r2SCAN, harmonic, at constant volume predicts that BeZnO2 [I-42d] has a harmonic heat capacity CV at 298 K (r2SCAN) of 65.6 J/(mol K).
r2SCAN gives Rh3Sc2Ca [P4/mmm] a ΔE_hull of 3 meV atom⁻¹, an atomisation energy per atom of 5.26 eV atom⁻¹, a N(EF) of 0.32 per eV per atom, an unrenormalized Sommerfeld coefficient γ0 of 4.50 mJ/(mol K²) and a density of 6.92 g cm⁻³.